{"compound": "Be4Mg2SeTe5", "space_group": "Cm", "system": "pressurized to 1 GPa", "method": "r2SCAN meta-GGA", "remark": "doubtful", "hole mass (harmonic mean over directions) [m_e]": 0.396}
{"compound": "MgLu2O4", "space_group": "Cmce", "method": "DFT (PBEsol)", "remark": "doubtful", "hole mass (harmonic mean over directions) [m_e]": 2.287}
{"compound": "Y4S3O4", "space_group": "Amm2", "system": "pressurized to 3 GPa", "method": "DFT (PBEsol)", "hole mass (harmonic mean over directions) [m_e]": 0.884}
{"compound": "InAl4N2P3", "space_group": "R3m", "method": "r2SCAN meta-GGA", "remark": "doubtful: the gap is so narrow that the bands may be inverted", "hole mass (harmonic mean over directions) [m_e]": 0.312}
{"compound": "Ti3Si5C8", "space_group": "P3m1", "method": "AK13", "hole mass (harmonic mean over directions) [m_e]": 0.684}
{"compound": "WSTe", "space_group": "Pm", "system": "two-dimensional crystal, 1L nanosheet", "method": "optB88-vdW", "hole mass (harmonic mean over directions) [m_e]": 0.443}
{"compound": "B7N2P4As", "space_group": "R3m", "method": "OFR2", "hole mass (harmonic mean over directions) [m_e]": 0.333}
{"compound": "C5H10CdN4O4S2", "space_group": "P212121", "system": "pressurized to 4 GPa", "method": "HSE06+D3(BJ)", "remark": "doubtful", "hole mass (harmonic mean over directions) [m_e]": 3.713}